According to r2SCAN+rVV10, a Co3 Ni3 V1(0001) slab in P63/m (slab thickness = 10.0 Å) (remark: doubtful) has a density of states within about 0.2 eV of the Fermi level of 0.775 states/eV per atom, a spin polarisation near the Fermi level of -51.78 % and a largest spin moment on one atom of 1.977 μB.

At the r2SCAN meta-GGA level, C2 Cr2 Fe1 in Cmcm shows an energy of formation of 0.1 eV/atom.

According to r2SCAN meta-GGA, the W3Pd/amorphous ZrO2 interface (remark: a learned potential made the glass) has a work function of the parted electrode of 4.37 eV and a unrelaxed work of separation of 2.42 J/m².

According to r2SCAN shifted to the HSE06 gap, Ag1 F6 In1 Pd1 in P42nm has an onset of direct absorption at 1 per μm of 2.95 eV, a calculated onset above band gap of 0.03 eV, an onset of direct absorption at 10 per μm of 2.98 eV, a direct absorption at 589 nm of 0.00 per μm and an efficiency of an ideal solar cell 0.5 μm thick by direct absorption of 4.3 %.

According to r2SCAN meta-GGA, lanthanum zirconium oxide in C2/m has an energy above hull of 156 meV/atom, a cohesive energy of 7.20 eV/atom and a density of 4.74 g/cm³. As measured, La2Zr2O7 (pyrochlore, Fd-3m) has a density of 6.05 g/cm³ (ceramic, theoretical X-ray density, XRD lattice constant).

According to MACE-MPA-0 (machine-learned potential), HfCr4Al3 in P4/mmm has a volume of 15 Å³/atom.

At the r2SCAN meta-GGA level, Hf1 Rh1 Y1 in Imma shows a plasma frequency of 3.45 eV, a rms Fermi velocity of 3.50 ×10⁵ m/s, a resistivity times mean free path of 15.3 ×10⁻¹⁶ Ω m², a lowest plasma frequency of 3.19 eV, a highest plasma frequency of 3.59 eV and a resistivity times mean free path along best axis of 14.4 ×10⁻¹⁶ Ω m².

At the r2SCAN+U level, F9 K3 Ni2 Zn1 in P-3m1 shows a mean Bader basin volume (K) of 17.3 Å³, a mean Bader basin volume (Zn) of 8.2 Å³, a mean Bader basin volume (Ni) of 8.5 Å³ and a mean Bader basin volume (F) of 13.1 Å³.

According to r2SCAN+rVV10, CaF2 (110) (Fm-3m) with a TiC (100) (Fm-3m) overlayer has a shortest distance across of 2.08 Å and an interface dipole of 1.65 eV.

According to r2SCAN+rVV10 and r2SCAN, Au3 Nb1 Se2 Te2 in Cmm2 has a largest longitudinal e of 0.20 C/m², a largest longitudinal d of 5.8 pC/N, a largest shear d of 11.7 pC/N, a size of hydrostatic d of 0.7 pC/N, a largest longitudinal g of 65.4 mV m/N and a largest thickness coupling k2 of 0.8 %.

According to r2SCAN meta-GGA, La2 Ni1 P2 Pd1 in P-6m2 has a unscreened plasma energy of free electrons of 2.55 eV, a least unscreened plasma energy over polarisations of 1.32 eV, a lowest plasmon of 14.36 eV, a sunlight absorbed by an opaque piece of 56 %, a daylight through a 10 nm film of 29 % and a width of hyperbolic range of 0.18 eV.

At the r2SCAN with HSE06 band edges level, H_i in lutetium digermanate in P-1 (at the allowed chemical potentials that minimize its formation energy) shows a formation energy with Fermi level in mid gap of 0.43 eV.